Computed values

| Crystal | Symmetry | Functional | Result |
|---|---|---|---|
| ZrSi2-type hafnium digermanide | - | r²SCAN | cell volume 213.5 Å³; number of atoms in the cell 12 |
| silver | - | optB88-vdW | unit cell volume 72.03 Å³; number of atoms in the cell 4 |
| HfB2O5 | P21/c | GGA-PBEsol | cell volume (Z = 4) 270.7 Å³; volume per atom 8.460 Å³ |
| Pd<sub>2</sub>Ga | C2/m | GGA-PBEsol | unit cell volume 172.9 Å³; number of formula units Z 4; volume per atom 14.41 Å³ |
| RbMg<sub>4</sub>Sb<sub>3</sub> | P4/mmm | r²SCAN | unit-cell volume (Z = 1) 250.8 Å³; volume per atom 31.35 Å³ |
| Ge<sub>5</sub>S<sub>2</sub>Se<sub>6</sub>Te<sub>2</sub> | P3m1 | r2SCAN+rVV10 | volume of the unit cell 347.1 Å³; number of atoms in the cell 15 |
| CsTe<sub>3</sub>I | C2/m | r²SCAN | unit cell volume 968.2 Å³; number of formula units Z 4 |
| NiAs-type zirconium monotelluride | - | r2SCAN+D4 | conventional cell volume 95.68 Å³; number of atoms in the cell 4 |
| Hf<sub>2</sub>Pd<sub>3</sub>Zn | P-3m1 | r²SCAN | cell volume (Z = 1) 101.5 Å³ |
| BiCoS | P2<sub>1</sub>3 | r²SCAN | unit cell volume 211.3 Å³; number of formula units Z 4; volume per atom 17.61 Å³ |
| PoHgSe<sub>2</sub> | C2/m | PET-MAD-S 1.6+D3(BJ) (machine-learned potential) | volume of the unit cell (Z = 2) 230.5 Å³ |
| PtAg<sub>3</sub> | Cmmm | EAM (force field) | unit cell volume (8 atoms) 127.3 Å³ |
| zinc-blende SiGe | F-43m | GGA-PBE | volume of the unit cell 176.0 Å³; number of formula units Z 4 |
| Cs<sub>2</sub>PdAgF<sub>6</sub> | Fm-3m | vdW-DF-cx | unit cell volume (40 atoms) 674.3 Å³ |
| MgSc<sub>2</sub>SnO<sub>6</sub> | P-3m1 | rev-vdW-DF2 | volume of the unit cell 125.0 Å³; number of formula units Z 1; volume per atom 12.50 Å³ |
| V<sub>4</sub>CP<sub>3</sub> | P-3m1 | r²SCAN | conventional cell volume (Z = 1) 99.76 Å³ |
| boron nitride | P6<sub>3</sub>/mmc | MS2 | unit cell volume (4 atoms) 21.28 Å³ |
| TiAu3Zn2 | P4/mmm | PET-OMat-S (machine-learned potential) | unit cell volume (6 atoms) 99.44 Å³ |
| Cd<sub>2</sub>ZnF<sub>6</sub> | Immm | rev-vdW-DF2 | volume of the conventional unit cell (Z = 2) 224.7 Å³; volume per atom 12.48 Å³ |
| double perovskite Cs<sub>2</sub>AgAuCl<sub>6</sub> | I4/mmm | HSE | cell volume (20 atoms) 636.6 Å³ |
| Sc<sub>2</sub>AsSe | P6<sub>3</sub>/mmc | r²SCAN | unit-cell volume 165.0 Å³; number of formula units Z 2 |
| CdAl2HfS6 | P-3m1 | r2SCAN+rVV10 | unit-cell volume (10 atoms) 216.9 Å³ |
| B2 LaMg | Pm-3m | PET-OMat-S (machine-learned potential) | unit cell volume 62.53 Å³; number of atoms in the cell 2 |
| CuInSeS | P1 | PET-OMat-S+D3(BJ) (machine-learned potential) | unit cell volume (16 atoms) 360.8 Å³; volume per atom 22.55 Å³ |